r2SCAN gives Hf2Pt2InBi [I-42d] (at T = 300 K) an intragrain lattice thermal conductivity along a for a grain size of 100 nm of 4.9 W/(m·K), a lattice thermal conductivity along the b axis within a single 100 nm grain of 4.9 W/(m·K) and a single-grain lattice thermal conductivity κ_l (c axis, 100 nm grain) of 4.2 W/(m·K).